## FeGa3 in P42/mnm, Ga vacancy, site 4c at 0 0.5 0
r²SCAN with HSE06 band edges results
ZPL (e⁻ capture at q = +3): 0.59 eV
relaxation energy E_rel (electron capture, initial charge +3): 0.08 eV
photoluminescence peak energy for radiative recombination of a conduction-band electron with the defect in charge state +3: 0.51 eV
emission linewidth at room temperature for electron capture by the +3 charge state: 0.15 eV

## VCr2Ga in Ama2, no. 40
r2SCAN results
pressure shift rate of the highest-frequency vibrational mode: 2.7 cm-1/GPa
Gruneisen parameter of the highest phonon mode: 1.05
minimum Grüneisen coefficient of vibrational modes with wavenumbers of at least 50 cm-1: 0.51
K0: 104 GPa

## RbAuP in Cmce, no. 64
r²SCAN+rVV10 results
energy above hull (E_hull): 0.0 meV/atom
cohesion energy: 3.27 eV/atom
ρ: 6.29 g/cm³
SOC-corrected formation energy: -0.535 eV/atom

## kesterite Cu2ZnGeS4 in I-4, no. 82, -3% axial strain along [110] at fixed cross-section
LDA results
E_strain: 8.306 meV/atom
uniaxial stress (tension positive): -4.906 GPa

## MnNi5 in Cmmm, no. 65
PBEsol results
remark: without LO-TO splitting
highest phonon wavenumber at q = 0 (without LO–TO splitting): 292 cm^-1

## ZrTi2H4 in Fd-3m
r2SCAN results
interband contribution to ε2 at 3 eV: 7.8
interband contribution to ε2 at 5 eV: 3.2

## 6H-perovskite Ba3MgIr2O9, V_Mg^{×}, under magnesium-rich conditions
r2SCAN results
remark: Another defect let the crystal relax to a form that is 5 meV per atom lower, so the crystal may be unstable, though in a metal so small a gain may come from the sampling of k-points
formation energy without structural relaxation: 7.22 eV
change in total magnetic moment: 0.0 Bohr magnetons

## PtPd12Bi3 in P4/mmm, no. 123
WC results
electronic density of states near the Fermi level (within about 0.4 eV): 0.798 states/eV per atom

## BaRhSeO6 in P312, no. 149, at the lattice parameters of BaRhTeO6
PBEsol results
magnetic moment per atom: 0.11 μB/atom

## Ba2Sr3Mg2 in Cmmm, no. 65
r2SCAN results
cohesion energy: 1.85 eV/atom
ρ: 2.86 g/cm³

## Cd2AlAsS2 in Pmn21
r²SCAN+rVV10 results
ΔEf: -0.75 eV/atom

## Co3Ga3O8 in R-3m
r2SCAN results
ρ: 5.99 g/cm³
formation energy ΔEcp relative to the most competing phases: 42 meV/atom
cohesion energy: 4.92 eV/atom